With r2SCAN, we obtain for TiVFe (Amm2) a minimum Fe–Fe interatomic distance of 2.36 Å, a minimum V–Fe interatomic distance of 2.36 Å, a minimum Ti–Fe interatomic distance of 2.80 Å and a minimum Ti–V interatomic distance of 2.82 Å.
With r2SCAN, we obtain for ReAl6 (Cmcm) a minimum Al–Al interatomic distance of 2.51 Å and a minimum Re–Al interatomic distance of 2.52 Å.
Calculations on Pt5TlAs (P4/mmm) with r2SCAN yield a minimum Pt–As interatomic distance of 2.52 Å and a minimum Pt–Tl interatomic distance of 2.85 Å.
Calculations on Ba2RhPtIn6 (Immm) with r2SCAN yield a minimum Rh–In interatomic distance of 2.56 Å, a minimum Pt–In interatomic distance of 2.61 Å and a minimum Ba–In interatomic distance of 3.68 Å.